Computed values

At the r2SCAN meta-GGA level, Ni₄Sb₄Zn₅ in No. 215 shows a conventional cell volume of 215.3 Å³ and a number of formula units Z of 1.

According to r2SCAN meta-GGA, HfNiRuZn in No. 47 has a unit cell volume of 57.08 Å³ and a number of formula units Z of 1.

At the r2SCAN meta-GGA level, Mg2CdZnTe4 in Amm2 shows a unit cell volume of 524.9 Å³, a number of formula units Z of 2 and a volume per atom of 32.81 Å³.

According to r2SCAN meta-GGA, ScPt5Sb in P4/mmm has a cell volume (7 atoms) of 121.1 Å³.